Simulation summary

When orthorhombic Ba3Pt2In3 (No. 63) is calculated with r2SCAN, the absorptive part of the interband relative permittivity at 3 eV is 9.2 and the absorptive part of the interband relative permittivity at 5 eV is 3.4.